First-principles data

compound	symmetry	method	result
Ba2IrZnN	P4/mmm	r²SCAN+rVV10	elastic tensor component C11 104 GPa; elastic tensor component C12 19.0 GPa; elastic tensor component C13 30.2 GPa; elastic tensor component C33 309 GPa; elastic tensor component C44 23.7 GPa; elastic tensor component C66 11.0 GPa
Ba5Nb5O14	P2/m	r2SCAN	elastic tensor component C11 306 GPa; elastic tensor component C12 97.8 GPa; elastic tensor component C13 103 GPa; elastic tensor component C22 349 GPa; elastic tensor component C23 85.1 GPa; elastic tensor component C33 238 GPa
AuSbS2	P-1	r²SCAN+rVV10	elastic tensor component C44 13.5 GPa; elastic tensor component C55 8.5 GPa; elastic tensor component C66 32.9 GPa; elastic tensor component C14 9.9 GPa; elastic tensor component C15 13.1 GPa; elastic tensor component C16 23.4 GPa
Cu3MgV4O14	P1	r2SCAN	elastic tensor component C45 -10.6 GPa; elastic tensor component C46 1.5 GPa; elastic tensor component C56 3.4 GPa
Ca8Bi5P	I-4	r²SCAN+rVV10	elastic tensor component C16 -5.3 GPa
Cr3Se2S2	C2/m	r2SCAN	elastic tensor component C11 141 GPa; elastic tensor component C12 55.4 GPa; elastic tensor component C13 35.6 GPa; elastic tensor component C22 147 GPa; elastic tensor component C23 43.1 GPa; elastic tensor component C33 124 GPa
Au2GeS3	Cmc21	r²SCAN+rVV10	elastic tensor component C11 20.9 GPa; elastic tensor component C12 17.7 GPa; elastic tensor component C13 18.4 GPa; elastic tensor component C22 61.5 GPa; elastic tensor component C23 33.3 GPa; elastic tensor component C33 51.7 GPa
Mo2CoB2	Immm	r2SCAN	elastic tensor component C44 216 GPa; elastic tensor component C55 236 GPa; elastic tensor component C66 240 GPa